a photodiode's simulation (drift-diffusion, with HSE06's gap and AMSET on r²SCAN's bands) run on InS (space group Pnnm) finished: PD bandwidth = 2.30 GHz, bandwidth-efficiency product (BEP) = 2.30 GHz, saturation photocurrent per unit area = 152.6 A/cm², photodiode quantum efficiency (QE) at 355 nm = 100 %
DFT-r2SCAN run on La3Tm (space group Pm-3m) finished: volumetric mass density = 6.87 g/cm^3, total DOS at the Fermi energy = 1.19 per eV per atom
DFT-r2SCAN run on Ti2Co (space group Cmcm) finished: worst-axis ρ0λ = 19.6 ×10⁻¹⁶ Ω m²
DFT (LDA) run on LaPtSb (space group P63mc) finished: formation energy from the elements = -1.18 eV per atom
PET-OMat-S (machine-learned potential) run on MnTiF6 (space group P-1) finished: largest normal-mode wavenumber at the simulation cell's Brillouin-zone center = 616.6 cm-1
r²SCAN+rVV10 run on Sr2CoO2Br2 homobilayer finished: interfacial work of separation = 0.347 J m-2, shear stiffness per unit area = 42.7 GPa/nm, interlayer gap between outermost atomic planes = 2.415 angstrom
PBE+D3 run on Ca2Fe2O5 (space group Pnma) finished: calculated band gap = 0.24 eV
DFT-r2SCAN run on Mg3PdCu2In3 (space group P-62m) finished: Pd 4d projected DOS at the Fermi level (states/eV per Pd atom) = 0.14, Cu 3d projected DOS at the Fermi level (states/eV per Cu atom) = 0.095, In 5s projected DOS at the Fermi level (states/eV per In atom) = 0.13, In 5p projected DOS at the Fermi level (states/eV per In atom) = 0.43
G₀W₀@r²SCAN (with r²SCAN's spin-orbit coupling added) run on ilmenite-type MgSnO3 (space group R-3) finished: calculated minimum direct gap minus fundamental gap from G0W0 with spin-orbit coupling = 0.21 eV
DFT-r2SCAN run on orthorhombic Sm2TiO5 finished: distance between the nearest titanium and oxygen atoms = 1.77 angstrom, distance between the nearest samarium and oxygen atoms = 2.33 angstrom
r²SCAN+rVV10 run on Sr2ScZrAs4 (space group P2/m) finished: ωp = 2.92 eV, r.m.s. Fermi speed = 5.07 ×10⁵ m/s, product of resistivity and mean free path = 31.1 ×10⁻¹⁶ Ω m², plasma frequency along the direction where it is lowest = 2.24 eV, ωp,max = 3.22 eV, ρ0λ along the best axis = 25.4 ×10⁻¹⁶ Ω m²
r²SCAN+rVV10 run on BaHgI4 (space group I41/amd) finished: average QTAIM atomic volume of Ba = 28.8 Å³, average QTAIM atomic volume of Hg = 27.9 Å³, average QTAIM atomic volume of I = 52.7 Å³
DFT-PBEsol run on RbK2OCl (space group P4/mbm) finished: CBM effective mass = 0.38 mₑ
r²SCAN+U ΔSCF, scaled to measurement run on Rb2LiLaH6 (space group Fm-3m) finished: estimated E_abs (Ce³⁺, lowest 4f→5d) = 2.09 eV
DFT-r2SCAN run on Ca5Al2P6 (space group Pbam), at 300 kelvin finished: intragrain lattice thermal conductivity along a for a grain size of 100 nm = 2.8 W m-1 K-1, intragrain lattice thermal conductivity along b for a grain size of 100 nm = 2.3 W m-1 K-1, lattice contribution to the thermal conductivity along c within one grain of size 100 nm = 4.5 W m-1 K-1
r²SCAN+rVV10 run on P4/mbm Ta3B2(100) on P63/mmc LaSeF(10-10) finished: minimum atom–atom distance between film and substrate = 2.05 angstrom, interface dipole = 0.649 eV
DFT-r2SCAN run on ScTiS (space group P4/nmm) finished: Sc 3d PDOS per atom integrated over occupied states = 1.9, centroid of the occupied Sc 3d PDOS (EF = 0) = -2.83 eV, Ti 3d PDOS per atom integrated over occupied states = 2.9, centroid of the occupied Ti 3d PDOS (EF = 0) = -1.09 eV, S 3p PDOS per atom integrated over occupied states = 4.8, centroid of the occupied S 3p PDOS (EF = 0) = -5.03 eV
r²SCAN+rVV10 run on CeYbCuTe3 (space group Cmcm) finished: Vzz(Cu) = -0.84 ×10²¹ V/m², η of the EFG at Cu = 0.40, Cu quadrupolar coupling magnitude = 4.46 MHz, Cu NQR frequency ν_NQR (highest line) = 2.29 MHz
r²SCAN shifted to the HSE06 gap run on Nb2Co2InBi (space group I-42d) finished: ordinary refractive index at 589 nm = 7.90, nc(589 nm) = 8.10
r²SCAN+U run on Ca8Fe5Al3O20 (space group P1) finished: net spin moment = 0.00 μB/atom
HSEsol run on Cs24Sn7As2Te23 (space group P1) finished: calculated fundamental gap including spin–orbit effects = 1.02 eV, volumetric mass density = 4.62 g/cm^3, energy relative to the most stable decomposition products = 33 meV atom⁻¹
MACE-MPA-0 (machine-learned potential) run on Cd4SnGeO8 (space group C2/m), +1.5% biaxial strain in the (010) plane, other dimensions held finished: frequency of the lowest Γ-point optical mode (negative values denote imaginary frequencies) = 63.99 cm-1
r²SCAN+U+rVV10 shifted to the HSE06 gap run on Mn5FeO12 (space group C2/m) finished: threshold energy for direct absorption of 1 per micrometer = 3.21 eV, calculated absorption onset relative to the band gap = 0.23 eV, threshold energy for direct absorption of 10 per micrometer = 3.46 eV, absorption coefficient at 589 nm from direct transitions = 0.00 per μm, ideal PCE at 0.5 μm absorber thickness (direct transitions only) = 2.5 %
DD-r²SCANH run on Rb2ZrCl2I4 (space group C2/m) finished: calculated direct band gap = 4.019 eV
r²SCAN+rVV10 run on SiBrCl (space group Cc) finished: CBM effective mass = 0.47 mₑ
r²SCAN with spin–orbit coupling run on Cs2TlF5 (space group C2/m) finished: valence-band spin splitting = 0.00 meV, valence-band spin-splitting constant = 0.00 eV Å, spin-orbit-induced spin splitting in the conduction band = 0.00 meV, coefficient α of the linear-in-k spin splitting in the conduction band = 0.00 eV Å
DFT-r2SCAN run on RhSi2O(PO4)3 (space group P321), at 600 kelvin finished: 3rd-order/2nd-order force ratio in percent for thermal displacements with classical statistics = 18
PET-MAD-S 1.6 (machine-learned potential) run on Cu4Zn2Sn2Se7S (space group P1) finished: V/N = 22.8 Å³/atom
r²SCAN+rVV10 run on C5H4O4N2 (space group P21) finished: m*_DOS (electrons) = 8.7 mₑ, effective density of states in the conduction band at 300 K = 6.4e+20 cm^-3, energy separation to the next conduction band = 0.00 eV, hole mass = 6.0 mₑ, density of states effective mass of holes = 8.2 mₑ, Nv at 300 K = 5.9e+20 cm^-3
HSE12 run on HgF (space group I4/mmm) finished: calculated band gap = 2.13 eV
r²SCAN+rVV10 shifted to the HSE06 gap run on Ra2HfS4 (space group I4/mmm) finished: ordinary refractive index at 589 nm = 2.66, nc(589 nm) = 2.60
DFT-r2SCAN run on Hg3SnS2F6 (space group P-3m1) finished: formation energy from the elements = -1.77 eV per atom